{"formula": "Ba4Ta2WO12", "sg": "R3m", "case": "hole carriers", "xc": "HSE06 with spin–orbit coupling", "Seebeck coefficient α for a doping density of 1e+18/cm³ at 300 K [μV/K]": 760, "Seebeck coefficient α for a doping density of 1e+19/cm³ at 300 K [μV/K]": 562, "Seebeck coefficient α for a doping density of 1e+20/cm³ at 300 K [μV/K]": 368, "Seebeck coefficient α for a doping density of 1e+21/cm³ at 300 K [μV/K]": 186}
{"formula": "Sr2Bi2O2S3", "sg": "C2/m", "case": "point defect V_S, 4i Wyckoff site with reduced coordinates (0.37, 0, 0.29)", "xc": "r²SCAN with HSE06 band edges", "remark": "further charges may be stable", "300 K emission peak width (FWHM) for capture of a VBM hole by the 0 charge state [eV]": 0.41}
{"formula": "LuAg5F8", "sg": "I-4", "xc": "r2SCAN", "per-atom electron population of the occupied F(2p) states": 5.7, "barycentre of the filled part of the F 2p band referenced to the valence band edge Ev [eV]": -3.86}
{"formula": "InAlN (In fraction 0.883)", "sg": "P6_3mc", "case": "random substitutional alloy", "xc": "r2SCAN", "energy of mixing [meV atom⁻¹]": 23.6, "alloy interaction parameter [eV per shared site]": 0.459, "D_calc [g/cm^3]": 6.61, "(V − V_Vegard)/V_Vegard [%]": -0.2}
{"formula": "W2S3Se", "sg": "Imm2", "xc": "HSE06+D3(BJ)", "calculated maximum bandgap in the neighbourhood of the Fermi energy [eV]": 1.398, "calculated HOMO-LUMO energy gap ΔEHL [eV]": 1.398}
{"formula": "Y4Be4Al3Si(11-21) slab", "sg": "P-6m2", "xc": "r2SCAN", "surface energy σ [J/m^2]": 1.51}
{"formula": "Y2PdGe3", "sg": "P6/mmm", "xc": "r2SCAN", "density of states at the Fermi level [per eV per atom]": 0.33}
{"formula": "C11b Cr2Al", "case": "+1.6% biaxial strain in (110), no Poisson relaxation", "xc": "r2SCAN", "electronic DOS in a window of about ±0.2 eV centered on the Fermi energy [states/eV per atom]": 0.790, "mean magnitude of the group velocity on the Fermi surface [10⁵ m/s]": 2.989, "E_strained − E_unstrained [meV atom⁻¹]": 8.889, "mean in-plane stress (negative in compression) [GPa]": 6.939}
{"formula": "Pt2CuZn", "sg": "Fm-3m", "xc": "r2SCAN", "Re(ε) at 633 nm": -4.9, "imaginary relative permittivity (2nk) at 633 nm": 21}
{"formula": "PbAcO2I", "sg": "P21/m", "xc": "r²SCAN+rVV10 shifted to the HSE06 gap", "long-wavelength refractive index": 2.09, "high-frequency dielectric constant": 4.38, "refractive index n (λ = 589 nm)": 2.16, "long-wavelength Δn": 0.031, "optical birefringence at 589 nm": 0.035, "constringence": 23}
{"formula": "Li2CN2", "sg": "I4/mmm", "case": "conduction-band electrons", "xc": "HSE06 with spin–orbit coupling", "Seebeck coefficient α for a doping density of 1e+18/cm³ at 300 K [μV/K]": -475, "Seebeck coefficient α for a doping density of 1e+19/cm³ at 300 K [μV/K]": -280, "Seebeck coefficient α for a doping density of 1e+20/cm³ at 300 K [μV/K]": -112, "Seebeck coefficient α for a doping density of 1e+21/cm³ at 300 K [μV/K]": -35}
{"formula": "bixbyite-type Tm2S3", "xc": "r2SCAN", "remark": "without LO-TO splitting", "highest phonon wavenumber at q = 0 (without LO–TO splitting) [1/cm]": 339}
{"formula": "VAlGe", "sg": "P4/nmm", "xc": "r2SCAN", "mean net atomic charge of V from Bader analysis [e]": 0.58, "mean net atomic charge of Al from Bader analysis [e]": 1.31, "mean net atomic charge of Ge from Bader analysis [e]": -1.89}
{"formula": "Tl2POF5", "sg": "I4mm", "xc": "r²SCAN+rVV10 shifted to the HSE06 gap", "long-wavelength refractive index": 1.73, "high-frequency dielectric constant": 2.98, "refractive index n (λ = 589 nm)": 1.76, "long-wavelength Δn": 0.046, "optical birefringence at 589 nm": 0.055, "constringence": 35}
{"formula": "C12H19NNiSi", "sg": "P-1", "xc": "r²SCAN+rVV10", "V/N [Å³/atom]": 9.1}
{"formula": "CaAl2SiO6", "sg": "Cc", "case": "point defect V_Ca", "xc": "r²SCAN with HSE06 band edges", "number of unpaired spins in charge state -1": 1, "number of unpaired spins in charge state -2": 0.00}
{"formula": "NiPt gate electrode on amorphous ZrO2", "xc": "r2SCAN", "remark": "a learned potential made the glass; this method failed a lab check: effective work function on HfO₂", "eWF [eV]": 4.825}
{"formula": "AgCuHgSiS4", "sg": "I-4", "xc": "r2SCAN", "maximum e33 over all directions [C/m2]": 0.47, "effective d33 along the optimum direction [pC/N]": 8.6, "maximum piezoelectric strain constant in shear [pC/N]": 21.3, "magnitude of the hydrostatic piezoelectric coefficient dh [pC/N]": 0.0, "maximum longitudinal piezoelectric voltage coefficient [mV m/N]": 66.4, "maximum thickness-mode electromechanical coupling coefficient k_t² [%]": 1.6}
{"formula": "Rb3I2Cl", "sg": "P-3m1", "xc": "HSE06", "calculated Eg^dir [eV]": 4.90, "calculated band gap with SOC [eV]": 4.56, "calculated spin-orbit-corrected direct band-gap energy [eV]": 4.56}
{"formula": "Ti6Pd5Sn", "sg": "Cmmm", "xc": "r2SCAN", "heat of formation [eV per atom]": -0.51}
{"formula": "orthorhombic KSCN", "case": "conduction-band electrons", "xc": "HSE06 with spin–orbit coupling", "(PF/τ)_max (300 K, abs(S) ≥ 100 μV/K) [×10¹⁰ W/(m K² s)]": 11}
{"formula": "PdTaF6", "sg": "Fm-3m", "xc": "MACE-MPA-0 (machine-learned potential)", "V/N [Å³/atom]": 20.8}
{"formula": "SnV3O8", "sg": "P1", "case": "at T = 600 K", "xc": "r²SCAN+U", "heat-carrier mean free path (median) [nm]": 21, "median group velocity of heat-carrying phonons [km/s]": 3.9, "median lifetime of the phonons responsible for heat conduction [ps]": 4.7}
{"formula": "CaNi2Al", "sg": "Pmma", "xc": "r2SCAN", "r2SCAN full-QHA average linear CTE at 300 K [10⁻⁶/K]": 14.6, "degree of cancellation of the positive thermal expansivity contribution by negative-γ phonon modes at T = 300 K (r2SCAN meta-GGA) [%]": 0.00}
{"formula": "Nb2Ru3Si2", "sg": "R3m", "case": "conduction-band electrons", "xc": "HSE06 with spin–orbit coupling", "Seebeck coefficient α for a doping density of 1e+18/cm³ at 300 K [μV/K]": -434, "Seebeck coefficient α for a doping density of 1e+19/cm³ at 300 K [μV/K]": -242, "Seebeck coefficient α for a doping density of 1e+20/cm³ at 300 K [μV/K]": -87, "Seebeck coefficient α for a doping density of 1e+21/cm³ at 300 K [μV/K]": -22}
{"formula": "K4MgU3O12", "sg": "Im-3m", "xc": "r2SCAN", "U–O nearest-neighbor distance [Å]": 1.98, "Mg–O nearest-neighbor distance [Å]": 2.25, "K–O nearest-neighbor distance [Å]": 2.99}
{"formula": "LaYPt4Ge4", "sg": "P4mm", "xc": "r2SCAN", "hyperbolic bandwidth [eV]": 0.00, "average interband ε₂ between 800 and 2500 nm": 33}
{"formula": "hexagonal SrAg5(0001)/fluorite CaF2(111) interface", "xc": "r²SCAN+rVV10", "shortest interfacial contact distance [Å]": 2.42, "interfacial dipole energy [eV]": 0.91}
{"formula": "Zr2O3", "sg": "P-4m2", "xc": "r2SCAN", "transport spin polarization (negative if minority spins dominate) [%]": 0.00, "lowest Drude plasma frequency in any crystal direction [eV]": 1.56, "maximum plasma frequency over all directions [eV]": 2.26, "resistivity–mean free path product [10⁻¹⁶ Ω m²]": 44.6, "minimum ρλ over the transport axes [10⁻¹⁶ Ω m²]": 37.6, "worst-axis ρλ product [10⁻¹⁶ Ω m²]": 71.2}
{"formula": "TiTa3C4", "sg": "Pm-3m", "xc": "r2SCAN", "lightness (L*)": 69, "CIELAB a*": 9, "b* coordinate in CIELAB colour space": 13, "metric chroma C*ab": 15}
{"formula": "SrRh2F11(110) slab", "sg": "I4/mcm", "case": "RhF4-terminated, with F beneath", "xc": "r2SCAN", "electron work function [eV]": 6.22}
{"formula": "Ge(110) contacted by Ir2Si", "xc": "r²SCAN with HSE06 band edges", "φBn [eV]": 0.66, "φBp [eV]": -0.01}